Simulation summary

Crystal  Space group  Case  Method  Remark  Result
RbNa2NbO4  I-42m  -  r²SCAN  -  average on-site force constant of Rb 48 N/m; average on-site force constant of Na 57 N/m; average on-site force constant of Nb 754 N/m; average on-site force constant of O 203 N/m
rhombohedral La4Ru2Zn  R-3m  -  r²SCAN  -  main component V_zz of the EFG tensor at Ru -12.2 ×10²¹ V/m²; asymmetry parameter of the electric field gradient at Ru 0.00; size of the Ru NMR quadrupolar coupling C_Q 136 MHz; highest nuclear quadrupole resonance frequency of ruthenium 40.7 MHz; main component V_zz of the EFG tensor at Zn -10.2 ×10²¹ V/m²; asymmetry parameter of the electric field gradient at Zn 0.00
tetragonal CuAl3P2Se2  P-4m2  -  r²SCAN with HSE06 band edges  -  p-type Fermi-level pinning energy relative to the valence band maximum 0.25 eV; n-type doping limit below the CBM 0.79 eV
orthorhombic Ta2NbWB4  Amm2  -  r²SCAN  -  bulk modulus 308 GPa
InSb2Se  -  two-dimensional (2D) nanosheet, 2L, parallel, top-layer Sb over bottom-layer In  r²SCAN+D3(BJ)  -  a-axis length 4.055 Å; average nearest-neighbour interatomic distance 2.779 Å; thickness excluding van der Waals radii 13.37 Å; interlayer separation d (center to center) 8.107 Å
Zr2FeIr  Fm-3m  -  r²SCAN  -  optical dielectric constant (real part, 633 nm) 3.7; imaginary part of the dielectric constant at a wavelength of 633 nm 18
trigonal KBaGaF6  P312  -  r²SCAN  -  4p orbital population per Ga atom (occupied states) 0.5; centre of gravity of the occupied Ga 4p states with respect to the top of the valence band -2.41 eV; 2p orbital population per F atom (occupied states) 5.7; centre of gravity of the occupied F 2p states with respect to the top of the valence band -0.99 eV
tetragonal SrAlAmO4  I4mm  -  r²SCAN  -  size of the Al NMR quadrupolar coupling C_Q 5.63 MHz; highest nuclear quadrupole resonance frequency of aluminum 1.68 MHz
triclinic K2BiHCl6  P1  -  r²SCAN+rVV10  -  effective mass of holes at 25° to the c-axis 2.9 m_e; effective mass of holes at 10° to the b-axis 8.9 m_e; hole mass 9° off the bc-plane normal 17 m_e
orthorhombic La4SbP2O  Cmcm  -  r²SCAN+rVV10  -  DOS at the Fermi level (SOC included) 0.42 per eV per atom
monoclinic Ti8C3N4  C2/m  -  r²SCAN  -  g(E_F) 0.26 per eV per atom
orthorhombic Ca3MgO4  Cmmm  electron self-trapping  r²SCAN  no self-trapped carrier was found  polaron binding energy 0.00 eV
rhombohedral Cs2ScTe3O12  R-3m  -  r²SCAN  -  g(E_F) 0.32 per eV per atom
monoclinic CuMgMn3O8  Cm  -  HSE06  -  computed E_gap 2.41 eV
triclinic NiSiO4  P1  -  r²SCAN+U  -  computed E_gap 0.00 eV
cubic RuIrZnSn  F-43m  -  r²SCAN  -  unscreened free-carrier plasma energy ħω_p 6.07 eV; energy of the lowest-lying plasmon 18.02 eV; solar absorptance α_s (opaque) 46 %; visible light transmittance of a 10 nm film 28 %; mean imaginary part of the interband dielectric function from 800 to 2500 nm 9.1